Calculated properties

At the DFT-r2SCAN level, Sr3Pt2Si4 [C2/m] shows an electrons per atom (filled shells, Pt 5d) of 9.2, a band centre from the Fermi level (filled shells, Pt 5d) of -3.76 eV, an electrons per atom (filled shells, Si 3p) of 3.3 and a band centre from the Fermi level (filled shells, Si 3p) of -2.99 eV.

According to DFT-r2SCAN, Sr6Ag5Ga [Immm] has an electrons per atom (filled shells, Ag 4d) of 9.9, a band centre from the Fermi level (filled shells, Ag 4d) of -4.88 eV, an electrons per atom (filled shells, Ga 4s) of 1.7, a band centre from the Fermi level (filled shells, Ga 4s) of -5.66 eV, an electrons per atom (filled shells, Ga 4p) of 3.2 and a band centre from the Fermi level (filled shells, Ga 4p) of -0.94 eV.

According to r²SCAN+rVV10, Pb2SnCl8 [C2/m] has an electrons per atom (filled shells, Pb 6s) of 2.0, a band centre from the valence band top (filled shells, Pb 6s) of -5.72 eV, an electrons per atom (filled shells, Pb 6p) of 1.2, an electrons per atom (filled shells, Sn 5s) of 1.1, a band centre from the valence band top (filled shells, Sn 5s) of -8.13 eV and an electrons per atom (filled shells, Sn 5p) of 1.7.

According to r²SCAN+rVV10, C20H28Cd3N2O20 [P-1] has an electrons per atom (filled shells, C 2p) of 2.5, a band centre from the valence band top (filled shells, C 2p) of -5.17 eV, an electrons per atom (filled shells, O 2p) of 4.9 and a band centre from the valence band top (filled shells, O 2p) of -3.84 eV.

According to r²SCAN+rVV10, NbHTeS [R3m] has an electrons per atom (filled shells, Nb 4d) of 4.1, an electrons per atom (filled shells, H 1s) of 1.0, a band centre from the valence band top (filled shells, H 1s) of -5.91 eV, an electrons per atom (filled shells, Te 5s) of 1.8, a band centre from the valence band top (filled shells, Te 5s) of -10.91 eV and an electrons per atom (filled shells, Te 5p) of 4.0.

At the DFT-r2SCAN level, Y4Ge2N [I4/mmm] shows an electrons per atom (filled shells, Y 4d) of 1.8, a band centre from the Fermi level (filled shells, Y 4d) of -2.82 eV, an electrons per atom (filled shells, Ge 4s) of 1.4, a band centre from the Fermi level (filled shells, Ge 4s) of -8.63 eV, an electrons per atom (filled shells, Ge 4p) of 3.3 and a band centre from the Fermi level (filled shells, Ge 4p) of -2.37 eV.

At the DFT-r2SCAN level, ZrSnO4 [Cmmm] shows an electrons per atom (filled shells, O 2p) of 5.0 and a band centre from the valence band top (filled shells, O 2p) of -2.30 eV.

According to DFT-r2SCAN, YPt3Al2 [P63/mmc] has an electrons per atom (filled shells, Y 4d) of 2.0, a band centre from the Fermi level (filled shells, Y 4d) of -3.02 eV, an electrons per atom (filled shells, Pt 5d) of 9.0, a band centre from the Fermi level (filled shells, Pt 5d) of -3.93 eV, an electrons per atom (filled shells, Al 3p) of 2.2 and a band centre from the Fermi level (filled shells, Al 3p) of -4.13 eV.

At the r²SCAN+rVV10 level, VSb [Pmma] shows an electrons per atom (filled shells, V 3d) of 4.0, a band centre from the Fermi level (filled shells, V 3d) of -1.72 eV, an electrons per atom (filled shells, Sb 5s) of 1.7, a band centre from the Fermi level (filled shells, Sb 5s) of -9.42 eV, an electrons per atom (filled shells, Sb 5p) of 3.4 and a band centre from the Fermi level (filled shells, Sb 5p) of -3.25 eV.

At the r²SCAN+rVV10 level, NaGaTe2 [I4/mcm] shows an electrons per atom (filled shells, Ga 4s) of 1.2, a band centre from the valence band top (filled shells, Ga 4s) of -6.64 eV, an electrons per atom (filled shells, Ga 4p) of 1.9, an electrons per atom (filled shells, Te 5s) of 1.7, a band centre from the valence band top (filled shells, Te 5s) of -10.57 eV and an electrons per atom (filled shells, Te 5p) of 4.5.

According to DFT-r2SCAN, CsTl2In3F12 [R-3m] has an electrons per atom (filled shells, In 5s) of 0.4, a band centre from the valence band top (filled shells, In 5s) of -5.12 eV, an electrons per atom (filled shells, In 5p) of 0.5, a band centre from the valence band top (filled shells, In 5p) of -3.40 eV, an electrons per atom (filled shells, F 2p) of 5.6 and a band centre from the valence band top (filled shells, F 2p) of -2.25 eV.

At the r²SCAN+rVV10 level, Na2Sr2US6 [C2/m] shows an electrons per atom (filled shells, U 6d) of 2.9, an electrons per atom (filled shells, U 5f) of 2.7, a band centre from the valence band top (filled shells, U 5f) of -1.03 eV, an electrons per atom (filled shells, S 3p) of 4.8 and a band centre from the valence band top (filled shells, S 3p) of -1.41 eV.

At the DFT-r2SCAN level, SrMgAg2Ge [Imm2] shows an electrons per atom (filled shells, Ag 4d) of 9.9, a band centre from the Fermi level (filled shells, Ag 4d) of -4.95 eV, an electrons per atom (filled shells, Ge 4s) of 1.7, a band centre from the Fermi level (filled shells, Ge 4s) of -8.26 eV, an electrons per atom (filled shells, Ge 4p) of 4.0 and a band centre from the Fermi level (filled shells, Ge 4p) of -2.02 eV.

At the DFT-r2SCAN level, UIrAl [P-62m] shows an electrons per atom (filled shells, Al 3p) of 1.9 and a band centre from the Fermi level (filled shells, Al 3p) of -3.12 eV.

At the r²SCAN+U level, LuNpO3 [Pnma] shows an electrons per atom (filled shells, Lu 5d) of 1.2, a band centre from the valence band top (filled shells, Lu 5d) of -4.67 eV, an electrons per atom (filled shells, Lu 4f) of 14, a band centre from the valence band top (filled shells, Lu 4f) of -3.53 eV, an electrons per atom (filled shells, Np 6d) of 1.2 and a band centre from the valence band top (filled shells, Np 6d) of -4.57 eV.

According to r²SCAN+rVV10, LiTl2ScBr6 [P21/c] has an electrons per atom (filled shells, Tl 6s) of 2.0, a band centre from the valence band top (filled shells, Tl 6s) of -3.29 eV, an electrons per atom (filled shells, Tl 6p) of 0.8, an electrons per atom (filled shells, Sc 3d) of 1.5, an electrons per atom (filled shells, Br 4p) of 5.4 and a band centre from the valence band top (filled shells, Br 4p) of -1.78 eV.

At the r²SCAN+U level, Sr2NdCu2NbO8 [I4/mcm] shows an electrons per atom (filled shells, O 2p) of 5.1 and a band centre from the valence band top (filled shells, O 2p) of -2.73 eV.

At the r²SCAN+rVV10 level, Na2LiTlCl4 [Cmcm] shows an electrons per atom (filled shells, Tl 6s) of 1.9, a band centre from the valence band top (filled shells, Tl 6s) of -2.72 eV, an electrons per atom (filled shells, Tl 6p) of 0.7, an electrons per atom (filled shells, Cl 3p) of 5.7 and a band centre from the valence band top (filled shells, Cl 3p) of -1.41 eV.

According to r²SCAN+U, Mg2MnO3 [Immm] has an electrons per atom (filled shells, Mn 3d) of 5.2, a band centre from the valence band top (filled shells, Mn 3d) of -2.60 eV, an electrons per atom (filled shells, O 2p) of 5.4 and a band centre from the valence band top (filled shells, O 2p) of -3.83 eV.

At the DFT-r2SCAN level, Zr3Pd2Ga4 [C2/m] shows an electrons per atom (filled shells, Zr 4d) of 3.0, a band centre from the Fermi level (filled shells, Zr 4d) of -2.20 eV, an electrons per atom (filled shells, Pd 4d) of 9.1, a band centre from the Fermi level (filled shells, Pd 4d) of -3.83 eV, an electrons per atom (filled shells, Ga 4s) of 1.1 and a band centre from the Fermi level (filled shells, Ga 4s) of -7.00 eV.

According to DFT-r2SCAN, CuNb2Te4 [C2/m] has an electrons per atom (filled shells, Te 5p) of 4.3 and a band centre from the Fermi level (filled shells, Te 5p) of -3.30 eV.

According to r²SCAN+rVV10, Rb2BiAuCl6 [P1] has an electrons per atom (filled shells, Rb 4p) of 6.0, a band centre from the valence band top (filled shells, Rb 4p) of -9.47 eV, an electrons per atom (filled shells, Bi 6s) of 2.0, a band centre from the valence band top (filled shells, Bi 6s) of -9.19 eV, an electrons per atom (filled shells, Bi 6p) of 1.9 and an electrons per atom (filled shells, Au 5d) of 9.6.

According to DFT-r2SCAN, Ba3Ag2Zn4 [C2/m] has an electrons per atom (filled shells, Ba 5p) of 6.0, a band centre from the Fermi level (filled shells, Ba 5p) of -14.06 eV, an electrons per atom (filled shells, Ag 4d) of 9.9, a band centre from the Fermi level (filled shells, Ag 4d) of -5.03 eV, an electrons per atom (filled shells, Zn 3d) of 10 and a band centre from the Fermi level (filled shells, Zn 3d) of -7.45 eV.

At the DFT-r2SCAN level, Cu8SeS5 [F-43m] shows an electrons per atom (filled shells, Cu 3d) of 9.6, a band centre from the Fermi level (filled shells, Cu 3d) of -2.32 eV, an electrons per atom (filled shells, Se 4p) of 4.9, a band centre from the Fermi level (filled shells, Se 4p) of -3.06 eV, an electrons per atom (filled shells, S 3p) of 4.9 and a band centre from the Fermi level (filled shells, S 3p) of -4.17 eV.

At the r²SCAN+rVV10 level, RbAgS4 [P212121] shows an electrons per atom (filled shells, Rb 4p) of 6.0, a band centre from the valence band top (filled shells, Rb 4p) of -10.79 eV, an electrons per atom (filled shells, Ag 4d) of 9.8, a band centre from the valence band top (filled shells, Ag 4d) of -3.43 eV, an electrons per atom (filled shells, S 3p) of 4.4 and a band centre from the valence band top (filled shells, S 3p) of -3.48 eV.

At the r²SCAN+rVV10 level, Tl5IBr4 [I4/mmm] shows an electrons per atom (filled shells, Tl 6s) of 2.0, a band centre from the valence band top (filled shells, Tl 6s) of -4.39 eV, an electrons per atom (filled shells, Tl 6p) of 0.8, an electrons per atom (filled shells, I 5p) of 5.2, a band centre from the valence band top (filled shells, I 5p) of -2.10 eV and an electrons per atom (filled shells, Br 4p) of 5.4.

According to DFT-r2SCAN, La3NiRh2In2Sn [Amm2] has an electrons per atom (filled shells, Sn 5s) of 1.3, a band centre from the Fermi level (filled shells, Sn 5s) of -7.60 eV, an electrons per atom (filled shells, Sn 5p) of 2.8 and a band centre from the Fermi level (filled shells, Sn 5p) of -2.66 eV.

At the DFT-r2SCAN level, CaGeO3 [C2/c] shows an electrons per atom (filled shells, Ge 4s) of 0.6, a band centre from the valence band top (filled shells, Ge 4s) of -6.99 eV, an electrons per atom (filled shells, Ge 4p) of 1.0, a band centre from the valence band top (filled shells, Ge 4p) of -3.78 eV, an electrons per atom (filled shells, O 2p) of 5.1 and a band centre from the valence band top (filled shells, O 2p) of -2.08 eV.

At the DFT-r2SCAN level, MgPd3Al9 [C2/m] shows an electrons per atom (filled shells, Pd 4d) of 9.3, a band centre from the Fermi level (filled shells, Pd 4d) of -4.56 eV, an electrons per atom (filled shells, Al 3p) of 2.3 and a band centre from the Fermi level (filled shells, Al 3p) of -4.26 eV.

According to DFT-r2SCAN, IrSi3As2 [P1] has an electrons per atom (filled shells, As 4p) of 3.5 and a band centre from the valence band top (filled shells, As 4p) of -3.55 eV.

According to DFT-r2SCAN, K4Rh3IrS8 [R-3m] has an electrons per atom (filled shells, K 3p) of 6.0, a band centre from the valence band top (filled shells, K 3p) of -14.36 eV, an electrons per atom (filled shells, Rh 4d) of 7.8, a band centre from the valence band top (filled shells, Rh 4d) of -2.43 eV, an electrons per atom (filled shells, Ir 5d) of 7.6 and a band centre from the valence band top (filled shells, Ir 5d) of -2.49 eV.

According to DFT-r2SCAN, Sc8SbAs3Te4 [R-3m] has an electrons per atom (filled shells, Sc 3d) of 1.9, a band centre from the Fermi level (filled shells, Sc 3d) of -2.85 eV, an electrons per atom (filled shells, Sb 5s) of 1.6, a band centre from the Fermi level (filled shells, Sb 5s) of -10.10 eV, an electrons per atom (filled shells, Sb 5p) of 4.0 and a band centre from the Fermi level (filled shells, Sb 5p) of -3.13 eV.